Computed values

Sr2DyRuO6 (space group P21/c) / r2SCAN meta-GGA / largest spin moment within a sphere without 4f moments 1.60 μB / mean spin splitting in the top 1 eV of filled states 0.014 eV / mean spin splitting in the bottom 1 eV of empty states 0.008 eV / best other order less best altermagnet -0.6 meV per magnetic atom